| Crystal | Symmetry | Theory | Result |
|---|---|---|---|
| NaLi3S2 | Pn-3m | PET-OMAD-S (machine-learned potential) | mean linear thermal expansion coefficient at 300 K 22.69 10⁻⁶/K; mean Grüneisen parameter at 300 K 1.227; heat capacity at constant pressure at 300 K 136.26 J/(mol K); entropy at 298.15 K 151.08 J/(mol K) |
| LaRhGeSi | Cmcm | PBEsol, quasi-harmonic to first order, at constant pressure | heat capacity at constant pressure at 300 K by PBEsol 96.0 J/(mol K) |